Computed values

Al3PAs2 (P3m1) / PET-OMat-S (machine-learned potential) / unit-cell volume (Z = 1): 135.7 Å³
Au3In2GaSb2 (Pmm2) / GGA-PBE / unit-cell volume (Z = 1): 201.9 Å³
RbCdIrBr4Cl2 (C2) / GGA-PBEsol / unit-cell volume: 578.8 Å³ / number of atoms in the cell: 18
Mg2Cd2S2TeSe (P4/mmm) / r2SCAN+D3(BJ) / unit-cell volume: 173.7 Å³ / number of formula units Z: 1 / volume per atom: 21.72 Å³
W2Mo2SSe7 (P3m1) / LDA / unit-cell volume (12 atoms): 231.4 Å³
CaCu2O4 (Pmna) / PBEsol+U / unit-cell volume: 167.9 Å³ / number of formula units Z: 2
SrMg3SiN4 (Cm) / MS-PBEl / unit-cell volume: 231.1 Å³ / number of atoms in the cell: 18
Hf2Te (P63/mmc) / r²SCAN / unit-cell volume (Z = 2): 141.0 Å³
Mn2NiAs (F-43m) / GGA-PBEsol / unit-cell volume (Z = 4): 186.2 Å³
YAgSe2 (P-421m) / optB88-vdW / unit-cell volume: 198.6 Å³ / number of formula units Z: 2 / volume per atom: 24.83 Å³
LaI3 (lanthanum iodide) (P63/m) / GGA-PBEsol / unit-cell volume: 303.9 Å³ / number of atoms in the cell: 8
AsHF6 (P-1) / r2SCAN+D4 / unit-cell volume (16 atoms): 191.0 Å³
chalcopyrite silver indium selenide / r²SCAN / unit-cell volume (Z = 4): 449.1 Å³ / volume per atom: 28.07 Å³
MgTa2O6 (Cmmm) / GGA-PBEsol / unit-cell volume: 413.1 Å³ / number of formula units Z: 4
Ni11Mn3O16 (C2/m) / r2SCAN+U / unit-cell volume (Z = 2): 586.8 Å³
cesium silver bismuth iodide double perovskite / r2SCAN+rVV10 / unit-cell volume (Z = 4): 1735 Å³ / volume per atom: 43.37 Å³
BaMn2PAs (I4mm) / MACE-MPA-0 (machine-learned potential) / unit-cell volume: 194.9 Å³ / number of formula units Z: 2
LuInSn (Imma) / PET-OMAD-S (machine-learned potential) / unit-cell volume (12 atoms): 295.7 Å³ / volume per atom: 24.64 Å³
B20 NiSi (P213) / LDA / unit-cell volume (8 atoms): 87.51 Å³
SrPdBi (P-6m2) / r2SCAN+rVV10 / unit-cell volume: 82.14 Å³ / number of formula units Z: 1 / volume per atom: 27.38 Å³
CdTe (cadmium telluride) / r²SCAN / unit-cell volume: 281.5 Å³ / number of atoms in the cell: 8
BaReF6 (R-3m) / GGA-PBEsol / unit-cell volume (hexagonal axes, 24 atoms): 353.6 Å³
LiVO(PO4) (lithium vanadyl phosphate) (Cmme) / r2SCAN+U / unit-cell volume (32 atoms): 349.1 Å³
BiTaO4 (bismuth tantalate) (I41/a) / GGA-PBEsol / unit-cell volume: 316.8 Å³ / number of atoms in the cell: 24 / volume per atom: 13.20 Å³